Crystal  Space group  System  Functional  Remark  Largest single-site spin moment (m$_{max}$) [Bohr magnetons]
MoAlOCl$_{4}$  C2/m  -  r²SCAN+rVV10  doubtful  0.818
CdNiF$_{4}$ (cadmium nickel fluoride)  Cmmm  (010) face, 10.4 Å film  HSE06  -  1.801